First-principles data

We ran DFT-HSE06 on the Si-P pair (Si_N–P_Si) in β-Si3N4 (remark: P_Si–Si_N(-2) can rearrange into a lower defect; P_Si–Si_N can rearrange into a lower defect) and found that its magnetic moment (q = -2) is 0 μB.
When the Li-C pair (Li_Ga–C_O) in monoclinic Ga2O3 is calculated with DFT-HSE06 (remark: C_O–Li_Ga(-2) has rearranged away from the named sites), the magnetic moment (q = -2) is 0 μB.
When the O-C pair (O_i–C_Si) in diamond cubic Si is calculated with DFT-HSE06, the magnetic moment (q = 0) is 0 μB.